DFT results

Q: What does DFT (LDA) give for yttrium thiophosphate (YPS4) (I-4, No. 82)?
A: The unit-cell volume (12 atoms) is 253.5 Å³.

Q: What does DFT (LDA) give for MgGeZn2S4 (Pmm2, No. 25)?
A: The cell volume V is 189.5 Å³, the number of atoms in the cell is 8 and the volume per atom is 23.69 Å³.

Task: estimate the r2SCAN+U result for CuNiVO4 (Imma, No. 74).
Answer: cell volume V 287.3 Å³, number of formula units Z 4 and volume per atom 10.26 Å³

Q: What does DFT-PBEsol give for HfSi2N4 (R3m, No. 160)?
A: The cell volume V (hexagonal axes) is 422.6 Å³, the number of formula units Z is 6 and the volume per atom is 10.06 Å³.

Task: estimate the SevenNet-0 (machine-learned potential) result for Nd2CuS4 (I4/mmm, No. 139).
Answer: unit cell volume 297.9 Å³ and number of atoms in the cell 14

Q: What does PET-OMAD-S (machine-learned potential) give for Zr3Pd5 (P4/mmm, No. 123)?
A: The volume of the conventional unit cell is 137.0 Å³, the number of formula units Z is 1 and the volume per atom is 17.12 Å³.

Task: estimate the DFT-PBEsol result for HAsTe3 (R-3, No. 148).
Answer: volume of the unit cell (hexagonal axes, Z = 6) 681.8 Å³

Q: What does DFT-PBEsol give for Mn2Ga (Fmmm, No. 69)?
A: The volume of the conventional unit cell is 301.3 Å³, the number of formula units Z is 8 and the volume per atom is 12.55 Å³.

Task: estimate the DFT-r2SCAN result for GaBN2 (P21, No. 4).
Answer: volume of the conventional unit cell 472.3 Å³ and number of atoms in the cell 48

Q: What does DFT-HSE06 give for Li2CuVO4 (Pmn21)?
A: The unit cell volume is 175.4 Å³, the number of formula units Z is 2 and the volume per atom is 10.96 Å³.

Task: estimate the DFT-PBEsol result for EuMg2Au2 (I4/mmm, No. 139).
Answer: conventional cell volume (10 atoms) 221.8 Å³ and volume per atom 22.18 Å³

Task: estimate the vdW-DF-cx result for LiSrAlF6 (P-31c).
Answer: cell volume 232.7 Å³ and number of atoms in the cell 18